Simulation summary

formula  method  result
pyrite-type CuS2(100) deposited on orthorhombic PbZrO3(001)  r2SCAN+rVV10  shortest interatomic distance across the interface 2.82 Å; interfacial dipole energy -0.0370 eV
tetragonal SnO2(100) deposited on cubic Cu3NbSe4(110)  r2SCAN+rVV10  shortest interatomic distance across the interface 1.91 Å
Pmmn Ag3Sn(100) on I41/a SrAu2O4(100)  r2SCAN+rVV10  shortest interatomic distance across the interface 2.05 Å; interfacial dipole energy -0.874 eV
orthorhombic CaSc2O4(101) deposited on orthorhombic AlGaN2(010) [wurtzite (10-10)]  r2SCAN+rVV10  shortest interatomic distance across the interface 1.90 Å; interfacial dipole energy -1.55 eV
Cmcm ZrSi2(010) on Fd-3m ZnGa2O4(100)  r2SCAN+rVV10  shortest interatomic distance across the interface 1.98 Å
fcc Au(100) deposited on cubic CrN(100)  r2SCAN+rVV10  shortest interatomic distance across the interface 2.41 Å; interfacial dipole energy 1.32 eV
P42/mnm MoO2(100) on Fm-3m K2Se(111)  r2SCAN+rVV10  shortest interatomic distance across the interface 2.72 Å; interfacial dipole energy 2.84 eV
hexagonal MoC(10-10) deposited on rhombohedral Ge4As2Te7(0001)  r2SCAN+rVV10  shortest interatomic distance across the interface 2.22 Å; interfacial dipole energy 0.86 eV
tetragonal Mo5Si3(110) deposited on TiO2(100) (P42/mnm)  r2SCAN+rVV10  shortest interatomic distance across the interface 1.98 Å; interfacial dipole energy -0.93 eV
hexagonal AuSn(10-11) deposited on scheelite-type ZrGeO4(112)  r2SCAN+rVV10  shortest interatomic distance across the interface 2.09 Å; interfacial dipole energy -1.06 eV
I4/mcm Ta2Ni(101) on Pm-3m CsPbF3(100)  r2SCAN+rVV10  shortest interatomic distance across the interface 1.96 Å; interfacial dipole energy -0.68 eV
P41212 SiO2(101) on R-3 ZnPtF6(01-12)  r2SCAN+rVV10  shortest interatomic distance across the interface 1.57 Å
β-Mo2N(100) deposited on hexagonal Li3P(10-10)  r2SCAN+rVV10  shortest interatomic distance across the interface 1.84 Å; interfacial dipole energy 2.34 eV
bcc Nb(111) deposited on trigonal SrZn2P2(0001)  r2SCAN+rVV10  shortest interatomic distance across the interface 2.47 Å; interfacial dipole energy -0.138 eV
bcc Ta(110) deposited on tetragonal Ga2Te5(100)  r2SCAN+rVV10  shortest interatomic distance across the interface 2.67 Å; interfacial dipole energy -0.493 eV
hexagonal Sc5Ge3(0001) deposited on trigonal CaZn2P2(0001)  r2SCAN+rVV10  shortest interatomic distance across the interface 2.51 Å; interfacial dipole energy -1.53 eV
α-Pt2Si(112) deposited on rhombohedral Bi2Se3(0001)  r2SCAN+rVV10  shortest interatomic distance across the interface 2.68 Å; interfacial dipole energy 0.396 eV
rhombohedral PdCoO2(01-12) deposited on orthorhombic Zn2SnO4(100) [spinel (110)]  r2SCAN+rVV10  shortest interatomic distance across the interface 1.86 Å; interfacial dipole energy -0.04 eV
cubic ZnAl2O4(100) deposited on rhombohedral NaInSe2(10-14)  r2SCAN+rVV10  shortest interatomic distance across the interface 2.08 Å
tetragonal FePt(100) deposited on rhombohedral LaAlO3(10-14)  r2SCAN+rVV10  shortest interatomic distance across the interface 2.01 Å; interfacial dipole energy 0.16 eV
cubic LaMg(110) deposited on cubic ScAuSn(110)  r2SCAN+rVV10  shortest interatomic distance across the interface 2.71 Å; interfacial dipole energy -0.86 eV
tetragonal YSi2(103) deposited on orthorhombic Sn2S3(001)  r2SCAN+rVV10  shortest interatomic distance across the interface 2.72 Å; interfacial dipole energy -0.30 eV
L12 NbIr3(110) deposited on hexagonal BN(0001)  r2SCAN+rVV10  shortest interatomic distance across the interface 2.32 Å; interfacial dipole energy 1.25 eV
fcc Pt(100) deposited on thortveitite-type In2Si2O7(110)  r2SCAN+rVV10  shortest interatomic distance across the interface 2.10 Å; interfacial dipole energy 0.449 eV
cubic SrPd2(111) deposited on rhombohedral RhF3(01-12)  r2SCAN+rVV10  shortest interatomic distance across the interface 2.21 Å; interfacial dipole energy -5.05 eV
orthorhombic Y4C5(010) deposited on cubic InP(110)  r2SCAN+rVV10  shortest interatomic distance across the interface 2.37 Å; interfacial dipole energy -1.38 eV
hexagonal Mg(10-10) deposited on orthorhombic Si2N2O(110)  r2SCAN+rVV10  shortest interatomic distance across the interface 2.11 Å; interfacial dipole energy -0.0871 eV
fcc Ni(111) deposited on hexagonal InGaO3(0001)  r2SCAN+rVV10  shortest interatomic distance across the interface 1.85 Å; interfacial dipole energy -0.95 eV
α2-Ti3Al(20-21) deposited on hexagonal CdSe(10-10)  r2SCAN+rVV10  shortest interatomic distance across the interface 2.64 Å; interfacial dipole energy -0.33 eV
cubic CaO(100) deposited on cubic Si(111), lattice match 3  r2SCAN+rVV10  shortest interatomic distance across the interface 1.75 Å
tetragonal VNi3(001) deposited on cubic ZrOS(100)  r2SCAN+rVV10  shortest interatomic distance across the interface 1.89 Å; interfacial dipole energy 0.55 eV
trigonal GaPO4(0001) deposited on ilmenite-type CaSnO3(0001)  r2SCAN+rVV10  shortest interatomic distance across the interface 1.84 Å